Computed values

Task: estimate the r2SCAN + spin-orbit coupling result for MnGeSe3 (P21/m).
Answer: magnetocrystalline anisotropy constant 0.58 MJ/m³, κ (magnetic hardness) 2.39, upper bound on (BH)_max 25 kJ/m³ and spin contribution to the magnetization 0.36 T

Task: estimate the r2SCAN + spin-orbit coupling result for PtRhNi2 (#123).
Answer: magnetocrystalline anisotropy constant 4.59 MJ/m³, magnetocrystalline anisotropy energy 0.49 meV per magnetic atom, magnetic anisotropy field HK 16 T, κ (magnetic hardness) 3.42, upper bound on (BH)_max 98 kJ/m³ and spin contribution to the magnetization 0.70 T

Q: What does r2SCAN + spin-orbit coupling give for Cr2Ni9Cu (P4/mmm)?
A: The magnetocrystalline anisotropy constant is 0.10 MJ/m³, the magnetocrystalline anisotropy energy is 0.028 meV per magnetic atom and the spin contribution to the magnetization is 0.30 T.

Q: What does r2SCAN + spin-orbit coupling give for RhNi15Fe4 (#123)?
A: The magnetocrystalline anisotropy constant is -0.89 MJ/m³, the magnetocrystalline anisotropy energy is -0.064 meV per magnetic atom and the spin contribution to the magnetization is 1.30 T.

Task: estimate the r2SCAN + spin-orbit coupling result for RhFe3 (#123).
Answer: magnetocrystalline anisotropy constant 0.67 MJ/m³, magnetocrystalline anisotropy energy 0.070 meV per magnetic atom, magnetic anisotropy field HK 0.76 T, κ (magnetic hardness) 0.41, upper bound on (BH)_max 884 kJ/m³ and spin contribution to the magnetization 2.22 T
Measurements on Fe0.75Rh0.25 (alloy) find a saturation moment per atom of 2.39 μB (0 K).

Q: What does r2SCAN + spin-orbit coupling give for Co3Y (#166)?
A: The magnetocrystalline anisotropy constant is 1.38 MJ/m³, the magnetocrystalline anisotropy energy is 0.17 meV per magnetic atom, the magnetic anisotropy field HK is 4.3 T, the κ (magnetic hardness) is 1.65, the upper bound on (BH)_max is 127 kJ/m³ and the spin contribution to the magnetization is 0.80 T.
In experiments on it, the saturation moment per atom is 0.38 μB (crystalline, average Co moment).

Q: What does r2SCAN + spin-orbit coupling give for ZnRh3Cr2 (#47)?
A: The magnetocrystalline anisotropy constant is 1.22 MJ/m³ and the magnetocrystalline anisotropy energy is 0.31 meV per magnetic atom.

Q: What does r2SCAN + spin-orbit coupling give for IrMnCr2N (#25)?
A: The magnetocrystalline anisotropy constant is 13.9 MJ/m³ and the magnetocrystalline anisotropy energy is 1.7 meV per magnetic atom.

Q: What does r2SCAN + spin-orbit coupling give for PtCo3 (#12)?
A: The magnetocrystalline anisotropy constant is 5.45 MJ/m³, the magnetocrystalline anisotropy energy is 0.55 meV per magnetic atom, the magnetic anisotropy field HK is 9.4 T, the κ (magnetic hardness) is 1.79, the upper bound on (BH)_max is 427 kJ/m³ and the spin contribution to the magnetization is 1.46 T.
In experiments on PtCo3 (hexagonal, P63/mmc), the saturation magnetisation is 1.4 T. In experiments on PtCo3 (phase not stated), the magnetic anisotropy constant is 2 MJ/m³ (298 K).

Task: estimate the r2SCAN + spin-orbit coupling result for Cr2FeCsO8 (#147).
Answer: magnetocrystalline anisotropy constant 0.038 MJ/m³ and magnetocrystalline anisotropy energy 0.047 meV per magnetic atom

Task: estimate the r2SCAN + spin-orbit coupling result for brannerite-type V2MnO6 (#12).
Answer: magnetocrystalline anisotropy constant 0.022 MJ/m³, magnetocrystalline anisotropy energy 0.014 meV per magnetic atom and spin contribution to the magnetization 0.57 T

Task: estimate the r2SCAN + spin-orbit coupling result for Ni15Fe4Mn (#123).
Answer: magnetocrystalline anisotropy constant -0.019 MJ/m³, magnetocrystalline anisotropy energy -0.0013 meV per magnetic atom and spin contribution to the magnetization 1.44 T

Task: estimate the r2SCAN + spin-orbit coupling result for Zr2CrPt9 (P4/mmm).
Answer: magnetocrystalline anisotropy constant -0.19 MJ/m³, magnetocrystalline anisotropy energy -0.23 meV per magnetic atom and spin contribution to the magnetization 0.21 T

Task: estimate the r2SCAN + spin-orbit coupling result for V3Cr2Ga (P4/mmm).
Answer: magnetocrystalline anisotropy constant -0.37 MJ/m³ and magnetocrystalline anisotropy energy -0.037 meV per magnetic atom

Task: estimate the r2SCAN + spin-orbit coupling result for GaPtCoSc (#216).
Answer: magnetocrystalline anisotropy constant -3.89 MJ/m³ and magnetocrystalline anisotropy energy -1.5 meV per magnetic atom

Task: estimate the r2SCAN + spin-orbit coupling result for Rb3Sc3CrSe8 (R-3m).
Answer: magnetocrystalline anisotropy constant -0.024 MJ/m³, magnetocrystalline anisotropy energy -0.063 meV per magnetic atom and spin contribution to the magnetization 0.07 T